DFT results

With r²SCAN, we obtain for orthorhombic Pb2HfGeO8 in Cmm2, orthorhombic a cell volume V (24 atoms) of 297.2 Å³ and a volume per atom of 12.38 Å³.

Calculations on TaNbCo4Al2 in P4/mmm with OFR2 yield a cell volume V of 102.4 Å³ and a number of formula units Z of 1.

Calculations on monoclinic Y4Se3STe2 in C2, monoclinic with LDA yield a cell volume V of 592.6 Å³, a number of formula units Z of 2 and a volume per atom of 29.63 Å³.

With PET-OMAD-S (machine-learned potential), we obtain for rhombohedral Ga7Sb4As3 in R3m, rhombohedral a cell volume V (hexagonal axes) of 1092 Å³ and a number of formula units Z of 3.

With r²SCAN, we obtain for Mg2GeSiO6 in R3 a cell volume V (hexagonal axes) of 276.6 Å³ and a number of formula units Z of 3.

With MACE-MPA-0 (machine-learned potential), we obtain for beta-NaFeO2-type zinc germanium nitride a cell volume V of 189.5 Å³, a number of formula units Z of 4 and a volume per atom of 11.84 Å³.

With r²SCAN, we obtain for trigonal Cu3Ag2Co in P3m1, trigonal a cell volume V of 81.41 Å³ and a number of formula units Z of 1.

Calculations on A15 GaMo3 in Pm-3n, cubic with LDA yield a cell volume V of 116.1 Å³ and a number of formula units Z of 2.